Ta5W2B12 (space group Immm) was studied in DFT (PBE), where its average volume per atom equals 9 Å^3/atom.
Within r2SCAN meta-GGA, K2NaCrAs2 (space group Ibam) is found to have a mass per unit volume of 3.08 g/cm^3, a cohesive energy E_c of 2.53 eV per atom and a DOS at the Fermi level of 0.24 per eV per atom.
Within r2SCAN meta-GGA, BaPbFe2O5 (space group C2, no. 5) is found to have a calculated electronic band gap of 2.4 eV.
LuAgCd3Se5 (space group P3m1, no. 156) was studied in HSE06 hybrid DFT, where its calculated electronic band gap equals 1.6 eV.
AgInAl2Te5 (space group P1) was studied in HSE06 hybrid DFT, where its calculated direct band gap equals 1.95 eV, its mass per unit volume equals 5.13 g/cm^3 and its formation energy with respect to competing phases equals 1 meV per atom.
Within vdW-DF2, NbTa3 (space group P4/mmm) is found to have an average volume per atom of 19 Å^3/atom.
PtIn2 (space group Fm-3m) was studied in WC, where its density of states within about 0.2 eV of the Fermi energy equals 0.380 states/eV per atom and its Fermi velocity averaged over the Fermi surface equals 11.32 10⁵ m/s.
Within HSE06 hybrid DFT, La2CdGeO6 (space group R-3, no. 148) is found to have a calculated electronic band gap of 4.8 eV.